Simulation summary

At the HSE level, monoclinic LiRhP₂O₇ (space group P2₁, No. 4) shows a computed E_g of 3.58 eV.

At the HSE level, triclinic C₁₇H₁₅NNiO₅S (space group P1̄, No. 2) shows a computed minimum direct energy gap of 3.47 eV.

According to r²SCAN, the (101) surface of V8Ga (space group I4/mmm) has a specific surface energy of 2.47 J/m^2.

According to r²SCAN, KCoO2 (space group P4/nmm) (+1% biaxial strain in the (001) plane) (remark: not the ground state) has a lowest optical-branch frequency at the BZ center (negative for an imaginary mode) of 100.1 cm-1.